r2SCAN+D3(BJ) gives H4SnP2F2 [C2/m] a lowest optical phonon at the zone centre (negative if imaginary) of 64.81 cm⁻¹.
r2SCAN+D3(BJ)-ATM predicts that Rb2TeCl4I2 [I4/mmm] (at a pressure of 4.5 GPa) has a lowest optical phonon at the zone centre (negative if imaginary) of -51.29 cm⁻¹, a mean electronic relative permittivity of 4.734, a long-wavelength refractive index (mean over directions) of 2.176 and a birefringence (extraordinary less ordinary index) of 0.372.
LDA predicts that B1 zinc selenide (biaxially strained by +2% in the (001) plane) has a lowest optical phonon at the zone centre (negative if imaginary) of 22.05 cm⁻¹.
rVV10 predicts that TiTeHBr [R3m] has a lowest optical phonon at the zone centre (negative if imaginary) of 98.61 cm⁻¹.
HSE06 gives Sc2SeP [P63/mmc] a lowest optical phonon at the zone centre (negative if imaginary) of 105.7 cm⁻¹.
HSE06 gives Gd3Te2Se [P-3m1] (remark: not the ground state) a lowest optical phonon at the zone centre (negative if imaginary) of 69.75 cm⁻¹.
vdW-DF predicts that AgAuS2 [C2/m] (remark: doubtful: it relaxed to a cell whose proportions differ from the given one's by over 8%) has a lowest optical phonon at the zone centre (negative if imaginary) of 50.36 cm⁻¹.
PET-OMat-S (machine-learned potential) gives Mg2ScZn [P4mm] a lowest optical phonon at the zone centre (negative if imaginary) of 136.3 cm⁻¹.
r²SCAN predicts that BeLiVO4 [I-4] (+2.25% biaxial strain in the (100) plane, other dimensions held) has a lowest optical phonon at the zone centre (negative if imaginary) of 217.5 cm⁻¹, a mean electronic relative permittivity of 3.282 and a long-wavelength refractive index (mean over directions) of 1.812.
HSE06+D3 gives CuCOBr [Pmn21] a lowest optical phonon at the zone centre (negative if imaginary) of 46.17 cm⁻¹.
r²SCAN gives Ta2CrRu [Fm-3m] a lowest optical phonon at the zone centre (negative if imaginary) of 169.2 cm⁻¹.
r2SCAN+D3(BJ) gives Cs2KAc3Te6 [C2/m] a lowest optical phonon at the zone centre (negative if imaginary) of 43.61 cm⁻¹, a mean electronic relative permittivity of 5.101 and a long-wavelength refractive index (mean over directions) of 2.259.